Simulation summary

At the r²SCAN, harmonic, at constant volume level, monoclinic Sc3 Se2 Te2 [C2/m] (element: Sc) shows a harmonic heat capacity at 298 K by r2SCAN of 166.6 J/(mol K).

At the r2SCAN meta-GGA level, WC-type molybdenum mononitride (MoN) shows a minimum optical phonon frequency ω_min at the Γ point (imaginary modes negative) of 495.9 cm⁻¹, a mean linear thermal expansivity at 300 K of 7.334 10⁻⁶/K, a basal-plane linear expansion coefficient α_⊥ at 300 K of 6.060 10⁻⁶/K, a CTE ∥ c at 300 K of 9.881 10⁻⁶/K, a mean Gruneisen parameter ⟨γ⟩ (300 K) of 2.405 and a C_p at 300 K of 41.56 J/(mol K).

According to r2SCAN meta-GGA, MgZr2Ir2 [Immm] has an E_above_hull of 50 meV/atom, a cohesive energy per atom of 6.22 eV atom⁻¹, a DOS at E_F of 0.72 per eV per atom, an unrenormalised electronic heat capacity coefficient of 8.50 mJ/(mol K²), a ρ of 10.58 g cm⁻³ and a formation energy with SOC of -0.747 eV atom⁻¹.

According to r2SCAN meta-GGA, monoclinic Al2 Ba1 O6 Te1 [C2/c] has a heat capacity at constant volume (50 K) of 33 J/(mol K), a heat capacity at constant volume (100 K) of 78 J/(mol K), a heat capacity at constant volume (200 K) of 145 J/(mol K), a heat capacity at constant volume (298 K) of 183 J/(mol K), a heat capacity at constant volume (600 K) of 227 J/(mol K) and a heat capacity at constant volume (1000 K) of 241 J/(mol K).

According to PBEsol+DMFT, tetragonal Hf-Ti-In compound HfTiIn [P4/nmm] has an electronic specific-heat coefficient γ of 7.560 mJ/(mol K²).

In experiments on Li4RhH5 (orthorhombic, Cmcm), the density is 2.895 g/cm³ (single crystal, X-ray density from unit cell, single-crystal X-ray diffraction). According to r2SCAN meta-GGA, tetragonal lithium rhodium hydride (Li4RhH5) [I4/mmm] has an E_above_hull of 79 meV/atom, a cohesive energy per atom of 2.74 eV atom⁻¹, a DOS at E_F of 0.14 per eV per atom, an unrenormalised electronic heat capacity coefficient of 3.3 mJ/(mol K²) and a ρ of 2.73 g cm⁻³.

At the r²SCAN+rVV10, harmonic, at constant volume level, tetragonal beryllium tin antimonide (BeSnSb2) [I-42d] shows a harmonic heat capacity at 298 K by r2SCAN of 89.2 J/(mol K).

According to a learned potential, harmonic, on a structure that the potential relaxed and DFT didn't, hexagonal tungsten diboride (WB2) [P63/mmc] has an edge ratio ν_high/ν_low of the lowest-lying vibrational band gap predicted by an ML potential (1 for a gapless spectrum) of 1.66, a zero-point energy from a machine-learned potential of 91.3 meV/atom and a MLIP vibrational entropy S_vib at 298 K of 40.2 J/(mol K).

According to r2SCAN meta-GGA, double perovskite Sr2TmRuO6 has a heat capacity at constant volume (50 K) of 41 J/(mol K), a heat capacity at constant volume (100 K) of 99 J/(mol K), a heat capacity at constant volume (200 K) of 169 J/(mol K), a heat capacity at constant volume (298 K) of 202 J/(mol K), a heat capacity at constant volume (600 K) of 235 J/(mol K) and a heat capacity at constant volume (1000 K) of 244 J/(mol K).

According to PBEsol+DMFT, orthorhombic Ta-Al-Co compound Ta2AlCo5 [C222] (ε_[100] = +1.2%, uniaxial) has an electronic specific-heat coefficient γ of 41.216 mJ/(mol K²).

According to r²SCAN+U, rhombohedral rubidium nickel rhodium fluoride (Rb2NiRh3F12) [R-3m] has an E_above_hull of 33 meV/atom, a DOS at E_F of 0.27 per eV per atom, an unrenormalised electronic heat capacity coefficient of 11.5 mJ/(mol K²) and a ρ of 4.54 g cm⁻³.

According to PBEsol+DMFT, the (10-10) face of hexagonal scandium cobalt indium germanide (Sc3CoIn3Ge2) [P-62m] (film thickness 6.1 Å) has an electronic specific-heat coefficient γ of 22.437 mJ/(mol K²).

At the r²SCAN+U+rVV10 level, LiAgMnI4 [I-4] shows a phonon entropy S_ph(50 K) of 90.3 J/(mol K), a phonon entropy S_ph(100 K) of 171.5 J/(mol K), a phonon entropy S_ph(200 K) of 275.1 J/(mol K), a phonon entropy S_ph(298 K) of 340.9 J/(mol K), a phonon entropy S_ph(600 K) of 459.9 J/(mol K) and a phonon entropy S_ph(1000 K) of 548.8 J/(mol K).

At the r²SCAN+U level, monoclinic magnesium nickel iridium oxide (Mg2NiIrO6) [P21/c] shows an E_above_hull of 61 meV/atom, a DOS at E_F of 0.01 per eV per atom, an unrenormalised electronic heat capacity coefficient of 0.2 mJ/(mol K²), a ρ of 6.61 g cm⁻³ and a formation energy with SOC of -1.778 eV atom⁻¹.

According to r2SCAN meta-GGA, orthorhombic F1 Se1 Sr1 [Immm] has an E_above_hull of 111 meV/atom, a cohesive energy per atom of 4.53 eV atom⁻¹, a DOS at E_F of 0.07 per eV per atom, an unrenormalised electronic heat capacity coefficient of 0.51 mJ/(mol K²) and a ρ of 4.64 g cm⁻³.

According to r2SCAN meta-GGA, cubic Zr-Ag-Au compound Zr6AgAu [Pm-3] has an E_above_hull of 34 meV/atom, a cohesive energy per atom of 5.24 eV atom⁻¹, a DOS at E_F of 1.13 per eV per atom, an unrenormalised electronic heat capacity coefficient of 21.36 mJ/(mol K²), a ρ of 8.37 g cm⁻³ and a formation energy with SOC of -0.206 eV atom⁻¹.

At the r2SCAN meta-GGA level, orthorhombic gadolinium iron boride (GdFeB4) [Pbam] shows a cohesive energy per atom of 6.12 eV atom⁻¹, a DOS at E_F of 0.20 per eV per atom, an unrenormalised electronic heat capacity coefficient of 2.76 mJ/(mol K²) and a ρ of 7.27 g cm⁻³.

According to r2SCAN meta-GGA, tetragonal yttrium iridium aluminum boride (Y2Ir5AlB2) [P4/mbm] has an E_above_hull of 12 meV/atom, a cohesive energy per atom of 6.86 eV atom⁻¹, a DOS at E_F of 0.18 per eV per atom, an unrenormalised electronic heat capacity coefficient of 4.3 mJ/(mol K²), a ρ of 13.82 g cm⁻³ and a formation energy with SOC of -0.854 eV atom⁻¹.

At the r2SCAN meta-GGA level, monoclinic P3 S2 Sn1 Y6 [C2/m] shows an E_above_hull of 55 meV/atom, a cohesive energy per atom of 5.51 eV atom⁻¹, a DOS at E_F of 0.26 per eV per atom, an unrenormalised electronic heat capacity coefficient of 7.4 mJ/(mol K²), a ρ of 4.75 g cm⁻³ and a formation energy with SOC of -1.845 eV atom⁻¹.

At the r2SCAN meta-GGA level, orthorhombic S1 Se2 Y3 [Immm] shows an E_above_hull of 14 meV/atom, a cohesive energy per atom of 5.49 eV atom⁻¹, a DOS at E_F of 0.45 per eV per atom, an unrenormalised electronic heat capacity coefficient of 6.36 mJ/(mol K²) and a ρ of 5.50 g cm⁻³.

At the PBEsol+DMFT level, CaCuO2 [P4/mmm] shows an electronic specific-heat coefficient γ of 3.836 mJ/(mol K²).

According to r2SCAN meta-GGA, tetragonal Ca-Cu-Cd compound Ca5Cu2Cd [I4/mcm] has an E_above_hull of 0.0 meV/atom, a cohesive energy per atom of 2.58 eV atom⁻¹, a DOS at E_F of 0.65 per eV per atom, an unrenormalised electronic heat capacity coefficient of 12.24 mJ/(mol K²) and a ρ of 3.18 g cm⁻³.

According to r2SCAN meta-GGA, Fe6IrGe [R-3m] has an E_above_hull of 38 meV/atom, a cohesive energy per atom of 4.96 eV atom⁻¹, a DOS at E_F of 0.63 per eV per atom, an unrenormalised electronic heat capacity coefficient of 11.84 mJ/(mol K²), a ρ of 9.96 g cm⁻³ and a formation energy with SOC of -0.082 eV atom⁻¹.

According to r²SCAN+rVV10, rhombohedral Se8 Sn3 Te1 [R-3m] has an E_above_hull of 14 meV/atom, a cohesive energy per atom of 3.20 eV atom⁻¹, a DOS at E_F of 0.05 per eV per atom, an unrenormalised electronic heat capacity coefficient of 1.3 mJ/(mol K²), a ρ of 5.72 g cm⁻³ and a formation energy with SOC of -0.315 eV atom⁻¹.